{"compound": "GeCu2O4", "space_group": "C2/c, monoclinic", "method": "mBEEF", "magnetic moment [μB/formula unit]": 0.00}
{"compound": "NaIOF2", "space_group": "Cmc21, orthorhombic", "method": "r²SCAN", "magnetic moment [μB/formula unit]": 0.00}